Within r2SCAN+rVV10, Li2ReCl6 (R-3) is found to have a volume of the unit cell (hexagonal axes, Z = 3) of 572.9 Å³ and a volume per atom of 21.22 Å³.
Within DFT-PBEsol, Pd2AgB (R3m) is found to have a cell volume V (hexagonal axes) of 163.4 Å³ and a number of atoms in the cell of 12.
CaAuAl (P-62m) was studied in HISS, where its volume of the unit cell equals 194.3 Å³ and its number of atoms in the cell equals 9.
La2PbTiO6 (P4/mmm) was studied in DFT-PBEsol, where its volume of the conventional unit cell (Z = 1) equals 141.5 Å³.
Sr4NiAu (C2/c) was studied in DFT-r2SCAN, where its unit cell volume equals 845.8 Å³ and its number of formula units Z equals 4.
Ba2SrS3 (P-3m1) was studied in WC, where its unit cell volume (6 atoms) equals 181.4 Å³.
Mn8Ge (I4/mmm) was studied in DFT-r2SCAN, where its unit cell volume (18 atoms) equals 257.6 Å³ and its volume per atom equals 14.31 Å³.
rhombohedral antimony was studied in DFT-PBE, where its unit cell volume (hexagonal axes, 6 atoms) equals 194.6 Å³.